Crystal  Space group  Method  N–H nearest-neighbor distance [Å]  H–C nearest-neighbor distance [Å]  N–C nearest-neighbor distance [Å]  H–Cl nearest-neighbor distance [Å]  Cu–Cl nearest-neighbor distance [Å]
C10H18Cl4CuN4  P-1  r²SCAN+rVV10  1.02  1.07  1.34  2.14  2.23